{"compound": "Na2ZnSi2O6", "space_group": "Fdd2", "method": "r2SCAN", "electron DOS effective mass [m0]": 0.48, "effective conduction band density of states (300 K) [cm^-3]": 8.3e+18, "energy of the next conduction band above the lowest one [eV]": 1.34, "effective hole mass [m0]": 10, "effective hole mass for density of states calculations [m0]": 14, "N_V (300 K) [cm^-3]": 1.3e+21}
{"compound": "MgTlSb", "space_group": "P4/nmm", "method": "PBEsol", "remark": "doubtful", "static dielectric constant ε_0": 41.5}